r2SCAN meta-GGA run on tetragonal LaPd2GaGe [P4/nmm, #129] finished: N_5d(EF) of La in states/(eV·La atom) = 0.96, N_4f(EF) of La in states/(eV·La atom) = 0.096, N_4d(EF) of Pd in states/(eV·Pd atom) = 0.33, N_4s(EF) of Ga in states/(eV·Ga atom) = 0.033, N_4p(EF) of Ga in states/(eV·Ga atom) = 0.61, N_4s(EF) of Ge in states/(eV·Ge atom) = 0.063